Computed values

Q: What does HSE06 give for La4Cd3Ga intermetallic (R-3m)?
A: The lowest zone-center optical phonon frequency (negative if imaginary) is 50.08 cm⁻¹.

Q: What does GGA-PBEsol give for AgNi2Sn intermetallic (P4/mmm)?
A: The lowest zone-center optical phonon frequency (negative if imaginary) is 76.84 cm⁻¹.

Q: What does r²SCAN give for CsCoS2 (cesium cobalt sulfide) (Immm) (-3.6% uniaxial strain along [001], other dimensions held)?
A: The lowest zone-center optical phonon frequency (negative if imaginary) is 20.88 cm⁻¹.

Task: estimate the GGA-PBEsol result for half-Heusler YNiBi.
Answer: lowest zone-center optical phonon frequency (negative if imaginary) 152.6 cm⁻¹, average κL at 300 K 8.492 W/(m K) and orientation-averaged phonon thermal conductivity at 300 K for isotopically pure material 8.583 W/(m K)

Q: What does GGA-PBEsol give for MgB2SeS3 (Cm) (+2.25% biaxial strain in the (100) plane)?
A: The lowest zone-center optical phonon frequency (negative if imaginary) is 72.06 cm⁻¹.

Q: What does GGA-PBEsol give for L12 TiPt3 (Pm-3m) (at 4 GPa)?
A: The lowest zone-center optical phonon frequency (negative if imaginary) is 109.6 cm⁻¹.

Q: What does GGA-PBEsol give for V7Ru intermetallic (Im-3m)?
A: The lowest zone-center optical phonon frequency (negative if imaginary) is 199.5 cm⁻¹, the EPC constant λ is 1.048 and the electron mean free path λ (300 K) is 2.234 nm.

Task: estimate the GGA-PBEsol result for CsRb2TaTe4 (cesium rubidium tantalum telluride) (I-42m).
Answer: lowest zone-center optical phonon frequency (negative if imaginary) 33.66 cm⁻¹, mean high-frequency relative permittivity 5.065 and n_avg (long-wavelength limit, mean over directions) 2.251

Q: What does rVV10 give for SnMgSe2 (tin magnesium selenide) (P6_3mc) (+0.8% uniaxial strain along [1-100])?
A: The lowest zone-center optical phonon frequency (negative if imaginary) is 20.02 cm⁻¹.

Q: What does r²SCAN give for TaNb2AsP2 (Imm2)?
A: The lowest zone-center optical phonon frequency (negative if imaginary) is 57.42 cm⁻¹.

Q: What does HSE06 give for La2AgF8 (lanthanum silver fluoride) (C2/m)?
A: The lowest zone-center optical phonon frequency (negative if imaginary) is 51.11 cm⁻¹.

Task: estimate the r²SCAN result for CsKP2O4 (C2).
Answer: lowest zone-center optical phonon frequency (negative if imaginary) -197.6 cm⁻¹, mean high-frequency relative permittivity 2.984 and n_avg (long-wavelength limit, mean over directions) 1.728

Q: What does r²SCAN give for Sr3La4O9 (strontium lanthanum oxide) (R32) (on the lattice of Ba3La4O9)?
A: The lowest zone-center optical phonon frequency (negative if imaginary) is -52.48 cm⁻¹, the mean high-frequency relative permittivity is 3.758, the n_avg (long-wavelength limit, mean over directions) is 1.938 and the birefringence (ne − no) is -0.014.

Task: estimate the GGA-PBEsol result for Ba3ZnO (barium zinc oxide) (Pm-3m) (on the lattice of Ca3ZnO).
Answer: lowest zone-center optical phonon frequency (negative if imaginary) -92.13 cm⁻¹

Task: estimate the PET-OMAD-S (machine-learned potential) result for Mg3Pt2Au (P4/mmm) (+1.5% biaxial strain in the (110) plane, other dimensions held).
Answer: lowest zone-center optical phonon frequency (negative if imaginary) 54.25 cm⁻¹

Q: What does BEEF-vdW give for B19 TiPt (Pmma)?
A: The lowest zone-center optical phonon frequency (negative if imaginary) is 65.11 cm⁻¹.

Task: estimate the GGA-PBEsol result for TiSiTa2C4 (P2/m).
Answer: lowest zone-center optical phonon frequency (negative if imaginary) 99.85 cm⁻¹, EPC constant λ 0.561 and electron mean free path λ (300 K) 5.359 nm

Q: What does LDA give for Ti3O (titanium oxide) (R-3c)?
A: The lowest zone-center optical phonon frequency (negative if imaginary) is 154.8 cm⁻¹.

Q: What does HSE06 give for NaCa2TaO5 (sodium calcium tantalum oxide) (Immm)?
A: The lowest zone-center optical phonon frequency (negative if imaginary) is -106.6 cm⁻¹.

Q: What does HSE06 give for MnGaGe (manganese gallium germanide) (P4/nmm) (-3.6% biaxial strain in the (100) plane) (remark: doubtful)?
A: The lowest zone-center optical phonon frequency (negative if imaginary) is 75.57 cm⁻¹.

Q: What does GGA-PBEsol give for B2NP (Pmn2_1)?
A: The lowest zone-center optical phonon frequency (negative if imaginary) is 205.4 cm⁻¹, the average κL at 300 K is 81.39 W/(m K) and the orientation-averaged phonon thermal conductivity at 300 K for isotopically pure material is 86.53 W/(m K).

Q: What does HSE06 give for cubic CaSiO3 perovskite (Pm-3m) (+4.5% biaxial strain in the (110) plane)?
A: The lowest zone-center optical phonon frequency (negative if imaginary) is 127.2 cm⁻¹.

Q: What does r²SCAN give for monoclinic HfO2 (P21/c) (-2% biaxial strain in the (010) plane)?
A: The lowest zone-center optical phonon frequency (negative if imaginary) is 137.2 cm⁻¹, the average κL at 300 K is 15.85 W/(m K) and the orientation-averaged phonon thermal conductivity at 300 K for isotopically pure material is 15.92 W/(m K).
When unstrained HfO2 (monoclinic, P21/c) is measured, the thermal conductivity is 1.14 W/(m K).

Task: estimate the HSE06 result for ZrSnNi4 intermetallic (F-43m) (at 2.5 GPa).
Answer: lowest zone-center optical phonon frequency (negative if imaginary) -103.4 cm⁻¹